r²SCAN+D3(BJ) predicts that a nanosheet of aluminum telluride Al2Te5 (C2/m, monoclinic) (1 layer) has a cleavage energy of 0.3 J/m2.